Computed values

Task: estimate the DFT (r2SCAN) result for Pd8Mn2Sb (C2/m).
Answer: Mn 3d PDOS per atom integrated over occupied states 5.4, occupied Mn 3d band centre relative to E_F -3.20 eV, Pd 4d PDOS per atom integrated over occupied states 9.4, occupied Pd 4d band centre relative to E_F -2.83 eV, Sb 5s PDOS per atom integrated over occupied states 1.6 and occupied Sb 5s band centre relative to E_F -10.21 eV

Q: What does DFT (r2SCAN) give for Rh3CoSb4 (Pm)?
A: The Sb 5p PDOS per atom integrated over occupied states is 3.2 and the occupied Sb 5p band centre relative to E_F is -4.01 eV.

Q: What does r²SCAN+U give for Sm-211 (CuSm2BaO5)?
A: The Ba 5p PDOS per atom integrated over occupied states is 5.9, the normalized first moment of the occupied Ba 5p projected density of states about the VBM is -11.11 eV, the Sm 5d PDOS per atom integrated over occupied states is 1.3, the normalized first moment of the occupied Sm 5d projected density of states about the VBM is -2.53 eV, the Cu 3d PDOS per atom integrated over occupied states is 9.2 and the normalized first moment of the occupied Cu 3d projected density of states about the VBM is -3.47 eV.

Task: estimate the DFT (r2SCAN) result for Al6GaZn5 (P2/m).
Answer: Al 3p PDOS per atom integrated over occupied states 2.5 and occupied Al 3p band centre relative to E_F -4.55 eV

Task: estimate the r²SCAN+rVV10 result for BiMg2 (P4/nmm).
Answer: Bi 6s PDOS per atom integrated over occupied states 1.9, occupied Bi 6s band centre relative to E_F -11.77 eV, Bi 6p PDOS per atom integrated over occupied states 4.6 and occupied Bi 6p band centre relative to E_F -3.40 eV

Q: What does r²SCAN+rVV10 give for Na2CeI6 (R-3)?
A: The Ce 5d PDOS per atom integrated over occupied states is 2.1, the Ce 4f PDOS per atom integrated over occupied states is 1.1, the normalized first moment of the occupied Ce 4f projected density of states about the VBM is -0.50 eV, the I 5p PDOS per atom integrated over occupied states is 5.3 and the normalized first moment of the occupied I 5p projected density of states about the VBM is -1.06 eV.

Task: estimate the r²SCAN+rVV10 result for CsNa5Te3 (Cmcm).
Answer: Cs 5p PDOS per atom integrated over occupied states 6.0, normalized first moment of the occupied Cs 5p projected density of states about the VBM -8.23 eV, Te 5s PDOS per atom integrated over occupied states 1.8, normalized first moment of the occupied Te 5s projected density of states about the VBM -9.33 eV, Te 5p PDOS per atom integrated over occupied states 5.3 and normalized first moment of the occupied Te 5p projected density of states about the VBM -0.79 eV

Task: estimate the DFT (r2SCAN) result for Ga3InPt (P21/m).
Answer: Ga 4s PDOS per atom integrated over occupied states 1.1, occupied Ga 4s band centre relative to E_F -6.40 eV, Ga 4p PDOS per atom integrated over occupied states 2.0 and occupied Ga 4p band centre relative to E_F -4.30 eV

Task: estimate the r²SCAN+rVV10 result for BaLi2CsCl5 (P4/mmm).
Answer: Cs 5p PDOS per atom integrated over occupied states 6.0, normalized first moment of the occupied Cs 5p projected density of states about the VBM -5.71 eV, Ba 5p PDOS per atom integrated over occupied states 6.0, normalized first moment of the occupied Ba 5p projected density of states about the VBM -10.30 eV, Cl 3p PDOS per atom integrated over occupied states 5.8 and normalized first moment of the occupied Cl 3p projected density of states about the VBM -1.01 eV

Task: estimate the DFT (r2SCAN) result for La2Cu5Ga3 (Ibam).
Answer: La 5d PDOS per atom integrated over occupied states 2.2, occupied La 5d band centre relative to E_F -2.36 eV, La 4f PDOS per atom integrated over occupied states 0.2, occupied La 4f band centre relative to E_F -1.80 eV, Cu 3d PDOS per atom integrated over occupied states 9.7 and occupied Cu 3d band centre relative to E_F -3.15 eV

Task: estimate the r²SCAN+rVV10 result for InYbTlTe3 (Cmcm).
Answer: In 5s PDOS per atom integrated over occupied states 1.1, occupied In 5s band centre relative to E_F -7.24 eV, In 5p PDOS per atom integrated over occupied states 1.8, Te 5s PDOS per atom integrated over occupied states 1.7, occupied Te 5s band centre relative to E_F -11.78 eV and Te 5p PDOS per atom integrated over occupied states 4.4

Task: estimate the DFT (r2SCAN) result for AuNi3Zr8 (C222).
Answer: Zr 4d PDOS per atom integrated over occupied states 3.1, occupied Zr 4d band centre relative to E_F -1.50 eV, Ni 3d PDOS per atom integrated over occupied states 8.8, occupied Ni 3d band centre relative to E_F -2.30 eV, Au 5d PDOS per atom integrated over occupied states 9.4 and occupied Au 5d band centre relative to E_F -5.96 eV

Q: What does DFT (r2SCAN) give for La2NiPdGe2 (P-6m2)?
A: The Pd 4d PDOS per atom integrated over occupied states is 9.2, the occupied Pd 4d band centre relative to E_F is -3.34 eV, the Ge 4s PDOS per atom integrated over occupied states is 1.4, the occupied Ge 4s band centre relative to E_F is -8.43 eV, the Ge 4p PDOS per atom integrated over occupied states is 3.1 and the occupied Ge 4p band centre relative to E_F is -2.17 eV.

Q: What does DFT (r2SCAN) give for Ga3Pd4MgBa2 (P-4m2)?
A: The Ga 4p PDOS per atom integrated over occupied states is 2.3 and the occupied Ga 4p band centre relative to E_F is -2.52 eV.

Task: estimate the DFT (r2SCAN) result for OsCd2K3O6 (C2/m).
Answer: O 2p PDOS per atom integrated over occupied states 5.1 and normalized first moment of the occupied O 2p projected density of states about the VBM -3.10 eV

Q: What does DFT (r2SCAN) give for Fe17Pr2C3 (R-3m)?
A: The Pr 5d PDOS per atom integrated over occupied states is 2.5, the occupied Pr 5d band centre relative to E_F is -2.76 eV, the Fe 3d PDOS per atom integrated over occupied states is 6.7, the occupied Fe 3d band centre relative to E_F is -2.60 eV, the C 2p PDOS per atom integrated over occupied states is 3.4 and the occupied C 2p band centre relative to E_F is -4.30 eV.

Task: estimate the DFT (r2SCAN) result for Ta2LaO5N (Pc).
Answer: O 2p PDOS per atom integrated over occupied states 4.9, normalized first moment of the occupied O 2p projected density of states about the VBM -3.30 eV, N 2p PDOS per atom integrated over occupied states 4.1 and normalized first moment of the occupied N 2p projected density of states about the VBM -1.53 eV

Q: What does DFT (r2SCAN) give for ZnPtCoZr (F-43m)?
A: The Zn 3d PDOS per atom integrated over occupied states is 10 and the occupied Zn 3d band centre relative to E_F is -7.16 eV.

Q: What does DFT (r2SCAN) give for RuV15 (Pm-3m)?
A: The V 3d PDOS per atom integrated over occupied states is 4.0, the occupied V 3d band centre relative to E_F is -1.41 eV, the Ru 4d PDOS per atom integrated over occupied states is 7.3 and the occupied Ru 4d band centre relative to E_F is -3.08 eV.

Q: What does r²SCAN+rVV10 give for Nb2Cu3K3Se8 (C2/c)?
A: The K 3p PDOS per atom integrated over occupied states is 6.0, the normalized first moment of the occupied K 3p projected density of states about the VBM is -13.80 eV, the Cu 3d PDOS per atom integrated over occupied states is 9.7, the normalized first moment of the occupied Cu 3d projected density of states about the VBM is -2.07 eV, the Nb 4d PDOS per atom integrated over occupied states is 4.1 and the Se 4p PDOS per atom integrated over occupied states is 4.7.

Q: What does DFT (r2SCAN) give for Pb3La5 (P63/mcm)?
A: The La 5d PDOS per atom integrated over occupied states is 2.0, the occupied La 5d band centre relative to E_F is -1.33 eV, the La 4f PDOS per atom integrated over occupied states is 0.1, the occupied La 4f band centre relative to E_F is -1.03 eV, the Pb 6s PDOS per atom integrated over occupied states is 1.5 and the occupied Pb 6s band centre relative to E_F is -8.27 eV.

Q: What does DFT (r2SCAN) give for G-phase Co16Zr6Ge7?
A: The Ge 4p PDOS per atom integrated over occupied states is 3.2 and the occupied Ge 4p band centre relative to E_F is -4.29 eV.

Task: estimate the DFT (r2SCAN) result for Y6Sn2ON (Fm-3m).
Answer: O 2p PDOS per atom integrated over occupied states 4.9, occupied O 2p band centre relative to E_F -6.60 eV, N 2p PDOS per atom integrated over occupied states 4.1 and occupied N 2p band centre relative to E_F -4.47 eV

Task: estimate the DFT (r2SCAN) result for Al3Ag2Ba (C2/m).
Answer: Ba 5p PDOS per atom integrated over occupied states 6.0, occupied Ba 5p band centre relative to E_F -13.81 eV, Ag 4d PDOS per atom integrated over occupied states 9.8, occupied Ag 4d band centre relative to E_F -5.66 eV, Al 3p PDOS per atom integrated over occupied states 2.4 and occupied Al 3p band centre relative to E_F -3.31 eV